crystal & space group & functional & result \\
\hline
Pt$_{2}$CoNi & #10 & EAM (force field) & unit cell volume 51.15 Å³; number of atoms in the cell 4 \\
NaInS2 & R-3m & DFT-PBEsol & unit cell volume (hexagonal axes) 248.9 Å³; number of atoms in the cell 12 \\
KYTi$_{2}$O$_{6}$ & #38 & MACE-MPA-0+D3(BJ) (machine-learned potential) & unit cell volume (20 atoms) 235.9 Å³ \\
Mg$_{6}$S$_{4}$TeSe & #1 & PET-MAD-S 1.6 (machine-learned potential) & unit cell volume (Z = 1) 298.8 Å³ \\
hexagonal ditantalum nitride & #162 & DFT-r2SCAN & unit cell volume (9 atoms) 120.0 Å³; volume per atom 13.33 Å³ \\
YGe$_{2}$ & #70 & DFT-r2SCAN & unit cell volume (24 atoms) 520.4 Å³ \\
AlB2-type manganese diboride & - & MACE-MPA-0 (a learned potential that was trained on PBE), at its own relaxed structure and not DFT's & unit cell volume 21.42 Å³; number of formula units Z 1 \\
zinc blende gallium arsenide & #216 & PET-MAD-S 1.6 (machine-learned potential) & unit cell volume 182.6 Å³; number of atoms in the cell 8 \\
Fe2AlB2 & I41/amd & DFT-r2SCAN & unit cell volume 181.2 Å³; number of atoms in the cell 20 \\
Sr$_{3}$Pd$_{2}$Bi$_{3}$ & #63 & DFT-r2SCAN & unit cell volume (32 atoms) 929.6 Å³ \\
YNbSe$_{4}$ & #15 & DFT-HSE06 & unit cell volume (24 atoms) 592.1 Å³ \\
Sr$_{5}$Zr$_{3}$F$_{22}$ & #18 & DFT-r2SCAN & unit cell volume (60 atoms) 810.0 Å³ \\
ZrW$_{5}$N$_{6}$ & #164 & PET-OMAD-S (machine-learned potential) & unit cell volume 123.6 Å³; number of atoms in the cell 12; volume per atom 10.30 Å³ \\
PtSc$_{2}$S$_{4}$ & #71 & r2SCAN+rVV10 & unit cell volume 281.8 Å³; number of atoms in the cell 14 \\
V$_{5}$Re$_{6}$Si & #65 & PET-MAD-S 1.6 (machine-learned potential) & unit cell volume (24 atoms) 328.6 Å³ \\
SrTh$_{4}$Co$_{3}$Ni & #59 & r2SCAN+rVV10 & unit cell volume (Z = 2) 423.5 Å³; volume per atom 23.53 Å³ \\
Ga$_{2}$VSe$_{4}$ & #164 & r2SCAN+rVV10 & unit cell volume (7 atoms) 163.7 Å³; volume per atom 23.38 Å³ \\
In3NSb2 & P3m1 & DFT-PBEsol & unit cell volume (6 atoms) 165.2 Å³ \\
CuPt-ordered GaAlAs$_{2}$ & - & PET-MAD-S 1.6 (machine-learned potential) & unit cell volume (hexagonal axes) 274.4 Å³; number of formula units Z 3; volume per atom 22.87 Å³ \\
ZnIn$_{3}$AsSe$_{4}$ & #160 & r2SCAN+rVV10 & unit cell volume (hexagonal axes, 81 atoms) 2359 Å³; volume per atom 29.12 Å³ \\
cubic strontium fluoride & - & DFT-PBEsol & unit cell volume 191.9 Å³; number of atoms in the cell 12; volume per atom 15.99 Å³ \\
TiPtSe4 & C2/m & rVV10 & unit cell volume 537.1 Å³; number of atoms in the cell 24 \\
Ge2Zn2STe3 & P4/mmm & vdW-DF2 & unit cell volume 225.6 Å³; number of atoms in the cell 8; volume per atom 28.20 Å³ \\
Mg3BeSe2Te2 & R3m & DFT-PBEsol & unit cell volume (hexagonal axes) 642.3 Å³; number of formula units Z 3; volume per atom 26.76 Å³ \\